* LiGeF5 (C2/c, monoclinic): r2SCAN meta-GGA single-crystal elastic constant C46 5.7 GPa
* Ag3TaSe2S2 (Cmm2, orthorhombic): r2SCAN+rVV10 single-crystal elastic constant C44 6.2 GPa, single-crystal elastic constant C55 5.5 GPa, single-crystal elastic constant C66 20.8 GPa